Calculated properties

Crystal & Space group & Case & Functional & Remark & Highest phonon wavenumber at q = 0 (without LO–TO splitting) [cm⁻¹] \\
\hline
cesium tin lead antimonide Cs4Sn3PbSb4 & P3m1 & -2.4% biaxial strain in the (10-10) plane & SevenNet-0 (machine-learned potential) & without LO-TO splitting & 133 \\